DFT results

At the r2SCAN+rVV10 level, TbYPt₆ [Fm3̄m] shows a conventional cell volume of 544.6 Å³ and a number of atoms in the cell of 32.
According to r²SCAN, Rb₂MoO₂F₄ [Cmc2₁] has a conventional cell volume of 600.1 Å³ and a number of formula units Z of 4.
According to r²SCAN, Fe5Pd [Cmmm] has a conventional cell volume (12 atoms) of 150.2 Å³.
At the r²SCAN level, MgC₇ [Cmmm] shows a conventional cell volume (32 atoms) of 285.8 Å³ and a volume per atom of 8.930 Å³.
At the PET-OMat-S (machine-learned potential) level, TiTaNb₃C₄ [Cm] shows a conventional cell volume (18 atoms) of 222.8 Å³.
According to r2SCAN0, B20 PtAl [P2₁3] has a conventional cell volume of 114.1 Å³ and a number of formula units Z of 4.
According to rigid-ion Morse (force field), ilmenite-type MnSnO₃ has a conventional cell volume (hexagonal axes) of 364.8 Å³ and a number of formula units Z of 6.
At the r2SCAN+SOC level, PtCuAl₂ [Cmme] shows a conventional cell volume of 219.5 Å³ and a number of formula units Z of 4.
At the DFT-LDA level, CaMgSi2O6 [R-3] shows a conventional cell volume (hexagonal axes) of 329.7 Å³ and a number of formula units Z of 3.
At the MACE-MPA-0 (machine-learned potential) level, RuPt₆Ag₃ [P3m1] shows a conventional cell volume (10 atoms) of 160.4 Å³ and a volume per atom of 16.04 Å³.
According to GGA-PBE, HfFeSb [F4̄3m] has a conventional cell volume of 230.5 Å³, a number of formula units Z of 4 and a volume per atom of 19.21 Å³.
According to r²SCAN, UBC [Cmcm] has a conventional cell volume (12 atoms) of 145.8 Å³.
According to DFT-LDA, Pb₅SSe₂Te₂ [R3m] has a conventional cell volume (hexagonal axes) of 852.1 Å³ and a number of atoms in the cell of 30.
According to r²SCAN, CsRbAg₂Br₆ [I4̄m2] has a conventional cell volume of 639.0 Å³, a number of formula units Z of 2 and a volume per atom of 31.95 Å³.
According to r2SCAN+rVV10, BaGaBi₂ [C2/c] has a conventional cell volume (Z = 4) of 521.0 Å³.
According to GGA-PBEsol, LaYAl₂O₆ [Imm2] has a conventional cell volume (Z = 2) of 210.1 Å³.